Task: estimate the r²SCAN result for EuLuF5 in C2/c.
Answer: magnetic moment per formula unit 7.0 μB

Q: What does rev-vdW-DF2 give for melonite (NiTe2)?
A: The magnetic moment per formula unit is 0.00 μB.